DFT results

## CoCu (space group P-6m2)
MEAM (force field) results
unit-cell volume: 91.84 Å³
number of formula units Z: 4

## Al₄HgSb₄S (space group R3m)
PET-OMat-S (machine-learned potential) results
volume of the conventional unit cell (hexagonal axes): 888.7 Å³
number of formula units Z: 3
volume per atom: 29.62 Å³

## In₃Pt₂RhLa₃ (space group P6̄2m)
MACE-MPA-0 (machine-learned potential) results
volume of the conventional unit cell: 216.6 Å³
number of atoms in the cell: 9

## Sc2MgSe4 (space group R3m)
HSE06 results
unit-cell volume (hexagonal axes): 551.2 Å³
number of atoms in the cell: 21